Crystal & Symmetry & Theory & Result \\
\hline
Fe$_{3}$NiB$_{2}$ & Fmm2, no. 42 & r²SCAN & stiffness coefficient c$_{11}$ 394 GPa; stiffness coefficient c$_{12}$ 175 GPa; stiffness coefficient c$_{13}$ 153 GPa; stiffness coefficient c$_{22}$ 462 GPa; stiffness coefficient c$_{23}$ 129 GPa; stiffness coefficient c$_{33}$ 466 GPa \\
SiO$_{2}$ & Cmcm, no. 63 & r²SCAN & stiffness coefficient c$_{11}$ 227 GPa; stiffness coefficient c$_{12}$ 97.0 GPa; stiffness coefficient c$_{13}$ 57.9 GPa; stiffness coefficient c$_{22}$ 173 GPa; stiffness coefficient c$_{23}$ 104 GPa; stiffness coefficient c$_{33}$ 214 GPa \\
C$_{8}$H$_{7}$N$_{5}$O$_{2}$ & P$\bar{1}$, no. 2 & r2SCAN+rVV10 & stiffness coefficient c$_{44}$ 15.3 GPa; stiffness coefficient c$_{55}$ 3.7 GPa; stiffness coefficient c$_{66}$ 4.2 GPa; stiffness coefficient c$_{14}$ -2.1 GPa; stiffness coefficient c$_{15}$ 2.0 GPa; stiffness coefficient c$_{16}$ -0.6 GPa \\
Pd$_{7}$BiP$_{2}$ & I4/mmm, no. 139 & r²SCAN & stiffness coefficient c$_{11}$ 207 GPa; stiffness coefficient c$_{12}$ 158 GPa; stiffness coefficient c$_{13}$ 106 GPa; stiffness coefficient c$_{33}$ 220 GPa; stiffness coefficient c$_{44}$ 38.4 GPa; stiffness coefficient c$_{66}$ 9.0 GPa \\
YMg4Ga2 & Cmmm & r²SCAN & stiffness coefficient c$_{11}$ 86.5 GPa; stiffness coefficient c$_{12}$ 32.5 GPa; stiffness coefficient c$_{13}$ 42.9 GPa; stiffness coefficient c$_{22}$ 98.9 GPa; stiffness coefficient c$_{23}$ 36.1 GPa; stiffness coefficient c$_{33}$ 81.7 GPa \\
C$_{12}$H$_{8}$O$_{10}$P$_{2}$W$_{2}$ & P$\bar{1}$, no. 2 & r2SCAN+rVV10 & stiffness coefficient c$_{45}$ -2.1 GPa; stiffness coefficient c$_{46}$ 2.1 GPa; stiffness coefficient c$_{56}$ -0.4 GPa \\
α-BiNbO$_{4}$ & - & r²SCAN & stiffness coefficient c$_{11}$ 167 GPa; stiffness coefficient c$_{12}$ 38.3 GPa; stiffness coefficient c$_{13}$ 59.4 GPa; stiffness coefficient c$_{22}$ 161 GPa; stiffness coefficient c$_{23}$ 64.7 GPa; stiffness coefficient c$_{33}$ 142 GPa \\
GdScO$_{3}$ & R$\bar{3}$, no. 148 & r²SCAN & stiffness coefficient c$_{11}$ 276 GPa; stiffness coefficient c$_{12}$ 142 GPa; stiffness coefficient c$_{13}$ 102 GPa; stiffness coefficient c$_{33}$ 209 GPa; stiffness coefficient c$_{44}$ 68.0 GPa; stiffness coefficient c$_{14}$ 8.1 GPa \\
Mg3Ga9Al2 & Immm & r²SCAN & stiffness coefficient c$_{11}$ 106 GPa; stiffness coefficient c$_{12}$ 45.9 GPa; stiffness coefficient c$_{13}$ 40.1 GPa; stiffness coefficient c$_{22}$ 85.2 GPa; stiffness coefficient c$_{23}$ 51.3 GPa; stiffness coefficient c$_{33}$ 90.5 GPa \\
C4H6O6 & P-1 & r2SCAN+rVV10 & stiffness coefficient c$_{44}$ 25.3 GPa; stiffness coefficient c$_{55}$ 27.2 GPa; stiffness coefficient c$_{66}$ 28.1 GPa; stiffness coefficient c$_{14}$ 13.1 GPa; stiffness coefficient c$_{15}$ -17.3 GPa; stiffness coefficient c$_{16}$ -22.6 GPa \\
PrCoGe$_{2}$ & Cmcm, no. 63 & r²SCAN & stiffness coefficient c$_{44}$ 63.5 GPa; stiffness coefficient c$_{55}$ 49.2 GPa; stiffness coefficient c$_{66}$ 59.8 GPa \\
HfCoIn & Cmcm, no. 63 & r²SCAN & stiffness coefficient c$_{11}$ 188 GPa; stiffness coefficient c$_{12}$ 45.8 GPa; stiffness coefficient c$_{13}$ 90.4 GPa; stiffness coefficient c$_{22}$ 155 GPa; stiffness coefficient c$_{23}$ 65.6 GPa; stiffness coefficient c$_{33}$ 168 GPa \\